orthorhombic Cr2TaB4 (Immm) was studied in r2SCAN meta-GGA, where its modulus of rigidity equals 216 GPa, its elastic modulus equals 499 GPa, its lateral contraction ratio ν equals 0.16, its crystal density equals 8.70 g/cc, its K equals 241 GPa and its universal anisotropy index A^U equals 0.19.

Within r2SCAN meta-GGA, orthorhombic ZnRhSc (Cmcm) is found to have a modulus of rigidity of 45.7 GPa, an elastic modulus of 122 GPa, a lateral contraction ratio ν of 0.34, a crystal density of 7.14 g/cc, a K of 125 GPa and a universal anisotropy index A^U of 0.27.

Within r2SCAN meta-GGA, hexagonal Fe3W2P (P63/mmc) is found to have a modulus of rigidity of 120 GPa and an elastic modulus of 310 GPa.

Within r2SCAN meta-GGA, hexagonal GaPdLa (P-62m) is found to have a modulus of rigidity of 30.9 GPa, an elastic modulus of 82.6 GPa, a lateral contraction ratio ν of 0.34, a crystal density of 8.04 g/cc, a K of 81.7 GPa and a universal anisotropy index A^U of 0.27.

MgPt6Ge (P4/mmm) was studied in r2SCAN meta-GGA, where its modulus of rigidity equals 78.0 GPa, its elastic modulus equals 209 GPa, its lateral contraction ratio ν equals 0.34, its crystal density equals 17.4 g/cc, its K equals 220 GPa and its universal anisotropy index A^U equals 0.27.

monoclinic K3Rh(C2O4)2Cl2·4H2O (C2/m) was studied in r2SCAN meta-GGA, where its modulus of rigidity equals 11.2 GPa, its elastic modulus equals 29.0 GPa, its lateral contraction ratio ν equals 0.30, its crystal density equals 2.35 g/cc, its K equals 23.0 GPa and its universal anisotropy index A^U equals 0.64.

CuS2O6F2 (P-1) was studied in r²SCAN+rVV10, where its modulus of rigidity equals 16.8 GPa, its elastic modulus equals 41.0 GPa, its lateral contraction ratio ν equals 0.22, its crystal density equals 3.10 g/cc, its K equals 22.4 GPa and its universal anisotropy index A^U equals 1.6.

Within r2SCAN meta-GGA, monoclinic ZrHfSc2N4 (P2/m) is found to have a modulus of rigidity of 179 GPa, an elastic modulus of 430 GPa, a lateral contraction ratio ν of 0.20, a crystal density of 7.45 g/cc, a K of 240 GPa and a universal anisotropy index A^U of 0.01.

orthorhombic Mg2GeSiN4 (Pmn21) was studied in r2SCAN meta-GGA, where its modulus of rigidity equals 93 GPa and its elastic modulus equals 236 GPa.

Within r2SCAN meta-GGA, orthorhombic In2AgNi (Imm2) is found to have a modulus of rigidity of 32.4 GPa, an elastic modulus of 85.7 GPa, a lateral contraction ratio ν of 0.32, a crystal density of 8.74 g/cc, a K of 73.1 GPa and a universal anisotropy index A^U of 1.3.

Within r2SCAN meta-GGA, trigonal Ta2N (P-31m) is found to have a modulus of rigidity of 163 GPa and an elastic modulus of 415 GPa. In experiments on Ta2N (P63/mmc), the Young's modulus is 400 GPa (film, vacuum annealed at 600 C, on sapphire, nanoindentation).

Within r2SCAN meta-GGA, monoclinic TaMgLaCaO6 (P21) is found to have a modulus of rigidity of 83 GPa and an elastic modulus of 211 GPa.